Formula & Space group & Method & Remark & Result \\
\hline
Ir$_{2}$GdB$_{2}$ & Fddd & DFT-r2SCAN & - & energy above hull 0.0 meV/atom; cohesive energy 6.95 eV/atom; states at Fermi level 0.44 per eV per atom; unenhanced Sommerfeld coefficient 5.25 mJ/(mol K²); density 12.74 g/cm³; formation energy with spin-orbit coupling -0.813 eV/atom \\
KFeTiSe3 & P21/m & DFT-r2SCAN & - & energy above hull 18 meV/atom; cohesive energy 4.09 eV/atom; states at Fermi level 0.26 per eV per atom; unenhanced Sommerfeld coefficient 3.72 mJ/(mol K²); density 4.38 g/cm³ \\
Pd$_{7}$B$_{3}$ & P6$_{3}$mc & DFT-r2SCAN & - & energy above hull 26 meV/atom; cohesive energy 4.97 eV/atom; states at Fermi level 0.35 per eV per atom; unenhanced Sommerfeld coefficient 8.3 mJ/(mol K²); density 10.47 g/cm³ \\
In$_{6}$Ni$_{4}$Sr & I$\bar{4}$2m & DFT-r2SCAN & - & energy above hull 41 meV/atom; cohesive energy 3.45 eV/atom; states at Fermi level 0.49 per eV per atom; unenhanced Sommerfeld coefficient 12.8 mJ/(mol K²); density 7.76 g/cm³ \\
Cu9In4 & - & DFT-r2SCAN & - & volume change on forming from the elements -9.65 %; heat of formation -28.5 kJ/mol; energy above competing phases 18.6 kJ/mol; Young's modulus 141.500 GPa; bulk modulus 120.4 GPa; shear modulus 54.2 GPa \\
melt-quenched amorphous As$_{4}$Te$_{5}$Se & - & r2SCAN+rVV10 & a learned potential made the glass & vibrational entropy at 300 K 5.57 k_B per atom; zero-point energy 21.4 meV/atom \\
La6Pt2In & C2/m & DFT-r2SCAN & - & energy above hull 82 meV/atom; cohesive energy 4.85 eV/atom; states at Fermi level 0.84 per eV per atom; unenhanced Sommerfeld coefficient 17.91 mJ/(mol K²); density 8.27 g/cm³; formation energy with spin-orbit coupling -0.688 eV/atom \\
OsYNa$_{2}$O$_{6}$ & P2$_{1}$/c & DFT-r2SCAN & - & energy above hull 18 meV/atom; cohesive energy 5.20 eV/atom; states at Fermi level 0.32 per eV per atom; unenhanced Sommerfeld coefficient 7.6 mJ/(mol K²); density 5.58 g/cm³; formation energy with spin-orbit coupling -2.064 eV/atom \\
TiHfN & P4/nmm & PBEsol+DMFT & - & electronic heat capacity coefficient γ 3.900 mJ/(mol K²) \\
La$_{3}$CaSi$_{8}$ & P$\bar{4}$m2 & DFT-r2SCAN & - & energy above hull 3 meV/atom; cohesive energy 4.90 eV/atom; states at Fermi level 0.38 per eV per atom; unenhanced Sommerfeld coefficient 10.7 mJ/(mol K²); density 4.36 g/cm³ \\
Zn$_{4}$HfSc$_{5}$ & P4/mmm & DFT-r2SCAN & - & energy above hull 27 meV/atom; cohesive energy 3.55 eV/atom; states at Fermi level 0.82 per eV per atom; unenhanced Sommerfeld coefficient 19.3 mJ/(mol K²); density 5.68 g/cm³; formation energy with spin-orbit coupling -0.308 eV/atom \\
InY$_{2}$Se & Cmcm & r2SCAN+rVV10 & - & energy above hull 0.0 meV/atom; cohesive energy 4.86 eV/atom; states at Fermi level 0.44 per eV per atom; unenhanced Sommerfeld coefficient 4.20 mJ/(mol K²); density 6.00 g/cm³ \\